Computed values

r²SCAN+D4 gives chalcopyrite CdGeAs2 [I-42d] a unit cell volume of 399.5 Å³, a number of atoms in the cell of 16 and a volume per atom of 24.97 Å³.
r²SCAN gives Sn2(PO4)2(SO4) [Cc, #9] a cell volume V (68 atoms) of 945.9 Å³.
r²SCAN predicts that TlBa2TaO6 [C2/m, #12] has a cell volume (20 atoms) of 299.0 Å³.
PBEsol predicts that SrPbZnReO6 [I-4, #82] has a unit cell volume of 249.1 Å³ and a number of atoms in the cell of 20.
r²SCAN gives TaIr2 [P6_3/mmc, #194] a unit-cell volume (18 atoms) of 274.5 Å³.
HISS predicts that CuAl3Sb2Te2 [P-4m2, #115] has a volume of the unit cell (8 atoms) of 225.8 Å³.
LDA predicts that Ca4Ir4Si3Ge [R3, #146] has a cell volume (hexagonal axes) of 736.0 Å³, a number of atoms in the cell of 36 and a volume per atom of 20.45 Å³.
PBE0 predicts that trilithium borate [R3m, #160] has a unit cell volume (hexagonal axes, Z = 3) of 184.0 Å³ and a volume per atom of 8.760 Å³.
SevenNet-l3i5 (machine-learned potential) gives lanthanum orthotantalate [Cmc2_1, #36] a unit-cell volume (24 atoms) of 337.2 Å³.
MACE-MPA-0 (machine-learned potential) gives Sr2Ag2Al [Immm, #71] a unit cell volume (10 atoms) of 277.8 Å³.
r²SCAN predicts that Zr4TiC4 [I4/m, #87] has a conventional cell volume of 251.8 Å³ and a number of atoms in the cell of 18.
TM predicts that ScRhCu2 [P4/mmm, #123] has a cell volume V of 55.51 Å³ and a number of formula units Z of 1.
r²SCAN+U gives MnSeO4·H2O [C2/c, #15] a unit cell volume of 415.8 Å³ and a number of atoms in the cell of 36.
HSE06 gives Ni3Ag [Pmm2] (remark: doubtful) a cell volume (4 atoms) of 53.40 Å³ and a volume per atom of 13.35 Å³.
r²SCAN+SOC gives SrIn2I4 [C2/m, #12] a volume of the unit cell of 620.9 Å³, a number of atoms in the cell of 14 and a volume per atom of 44.35 Å³.
r²SCAN-L gives KRb3I4 [Cmmm, #65] a volume of the conventional unit cell of 767.6 Å³ and a number of formula units Z of 2.
SevenNet-l3i5 (machine-learned potential) predicts that zinc-blende magnesium monoxide has a unit cell volume (8 atoms) of 98.47 Å³.
vdW-DF3-opt1 predicts that InPS3 [Immm] has a volume of the unit cell (20 atoms) of 456.6 Å³.
PET-OMat-S (machine-learned potential) predicts that GeSi2O6 [C222, #21] has a volume of the conventional unit cell of 268.0 Å³ and a number of formula units Z of 2.
PBEsol gives Rb2NiZn6 [P321, #150] a volume of the conventional unit cell (27 atoms) of 723.1 Å³.
r²SCAN predicts that Ag2HfGeO5 [Pbcn, #60] has a unit cell volume (72 atoms) of 1012 Å³ and a volume per atom of 14.06 Å³.
PET-OMat-S (machine-learned potential) predicts that RhCo [R-3m, #166] (remark: not the ground state) has a cell volume V (hexagonal axes) of 76.38 Å³, a number of formula units Z of 3 and a volume per atom of 12.73 Å³.
GFN1-xTB (tight binding) predicts that SnGeSi6 [P-42m, #111] has a unit-cell volume of 186.4 Å³ and a number of formula units Z of 1.
r²SCAN+rVV10 predicts that ZnHfTaN3 [R3m, #160] has a unit-cell volume (hexagonal axes) of 204.3 Å³, a number of formula units Z of 3 and a volume per atom of 11.35 Å³.
r²SCAN+U gives CuAl2O4H [R-3m, #166] a unit-cell volume (hexagonal axes) of 210.5 Å³ and a number of atoms in the cell of 24.
PET-OMat-S (machine-learned potential) gives CuBeSe2 [I-42d, #122] a unit cell volume (Z = 4) of 303.2 Å³.
MACE-MPA-0 (machine-learned potential) predicts that Ce2CoGe [P2_1/m, #11] has a unit cell volume (8 atoms) of 176.7 Å³.
PET-OMat-S (machine-learned potential) gives Cd4Mg3ZnS2Te6 [Cm] a unit cell volume of 1019 Å³ and a number of formula units Z of 2.
r²SCAN+rVV10 predicts that Ba2BiO [I4/mcm] has a unit cell volume (Z = 4) of 523.7 Å³.
r²SCAN+rVV10 gives InSbS2 [P2_1/m, #11] a unit cell volume of 205.8 Å³ and a number of formula units Z of 2.
LAK predicts that Hf3Fe6Sn2C [P-3m1, #164] has a cell volume (Z = 1) of 168.5 Å³.
HSE12s+SOC predicts that LiAgO2 [Pmna, #53] has a unit-cell volume (Z = 2) of 90.61 Å³ and a volume per atom of 11.33 Å³.